Calculated properties

crystal  symmetry  method  result
Sn₂In₅Ca  No. 139  PBE  volume of the conventional unit cell (Z = 2) 439.5 Å³
cubic barium fluoride  -  vdW-DF-cx  volume of the conventional unit cell (Z = 4) 235.0 Å³
hcp copper  -  MEAM (force field)  volume of the conventional unit cell 23.61 Å³; number of atoms in the cell 2
IrCoSr₃O₆  No. 15  PBE+U  volume of the conventional unit cell 613.8 Å³; number of formula units Z 4